We ran LDA on Mg2SiGeO6 [R3, no. 146] and found that its E_form is -2.83 eV atom⁻¹.
When ReBe2 [P63/mmc] is calculated with r2SCAN, the E_form is -0.41 eV atom⁻¹.
We ran PBEsol on MoTiN2 [R3m] and found that its E_form is -0.89 eV atom⁻¹.
When SnHfBa2O6 [Fm-3m, no. 225] is calculated with HSEsol, the E_form is -2.98 eV atom⁻¹.
We ran LDA on CuMgO2 [R3m, no. 160] and found that its E_form is -1.80 eV atom⁻¹.
We ran PET-OMAD-S (machine-learned potential) on Mg6BiAs3 [Cm] and found that its E_form is -0.49 eV atom⁻¹.
When NbOCl2 [C2] is calculated with r²SCAN+rVV10, the E_form is -2.13 eV atom⁻¹. When it is measured, the formation enthalpy is -185.1 kcal/mol (298 K).
When PtMo2Nb [P4_2/mmc, no. 131] is calculated with PBEsol, the E_form is -0.22 eV atom⁻¹.